{"formula": "Mg2SiGeO6", "sg": "R3, No. 146", "xc": "PET-OMAD-S (machine-learned potential)", "unit-cell volume (hexagonal axes) [Å³]": 279.4, "number of formula units Z": 3, "volume per atom [Å³]": 9.313}
{"formula": "YZrPt2", "sg": "Amm2", "xc": "SevenNet-0 (machine-learned potential)", "volume of the conventional unit cell (8 atoms) [Å³]": 167.3}
{"formula": "rock-salt ZrN", "sg": "Fm-3m", "xc": "PBE", "volume of the unit cell [Å³]": 97.41, "number of formula units Z": 4}
{"formula": "TaNbC2", "sg": "Imm2, No. 44", "xc": "MACE-MPA-0 (machine-learned potential)", "unit cell volume [Å³]": 93.86, "number of formula units Z": 2}
{"formula": "NaLi2Hg2Zn7In3S15", "sg": "Cm", "xc": "r2SCAN", "unit cell volume (Z = 2) [Å³]": 1227}
{"formula": "wurtzite GaSb", "xc": "PBE", "unit cell volume (Z = 2) [Å³]": 119.9}
{"formula": "SrAg5", "sg": "P6/mmm, No. 191", "xc": "r2SCAN", "unit cell volume (6 atoms) [Å³]": 129.8}
{"formula": "Y2Co5P2", "sg": "P4/mmm", "xc": "r2SCAN", "cell volume V [Å³]": 125.5, "number of formula units Z": 1}
{"formula": "As4S5", "sg": "P21/m", "xc": "HSE06+D3(BJ)", "conventional cell volume (18 atoms) [Å³]": 425.1}
{"formula": "MnCo3Ni", "sg": "Cm, No. 8", "xc": "HISS", "remark": "doubtful: the cell isn't fully relaxed", "cell volume [Å³]": 129.3, "number of formula units Z": 2}
{"formula": "LaGaO3", "sg": "Imma, No. 74", "xc": "SevenNet-l3i5 (machine-learned potential)", "conventional cell volume [Å³]": 243.4, "number of formula units Z": 4, "volume per atom [Å³]": 12.17}
{"formula": "Mo2RuB2", "sg": "P4/mbm, No. 127", "xc": "LDA", "cell volume [Å³]": 106.7, "number of formula units Z": 2}
{"formula": "NiAs-type MoN", "sg": "P6_3/mmc, No. 194", "xc": "r2SCAN+rVV10", "volume of the unit cell (Z = 2) [Å³]": 39.61}
{"formula": "VWC2", "sg": "P-6m2", "xc": "PBEsol", "cell volume (Z = 1) [Å³]": 44.84}
{"formula": "Rb2CdSbH", "sg": "P2_1/m, No. 11", "xc": "PBEsol", "unit cell volume [Å³]": 334.3, "number of formula units Z": 2, "volume per atom [Å³]": 33.43}
{"formula": "LiCd13Ti6Cl38", "sg": "P1, No. 1", "xc": "r2SCAN+U+rVV10", "volume of the conventional unit cell (58 atoms) [Å³]": 1400, "volume per atom [Å³]": 24.13}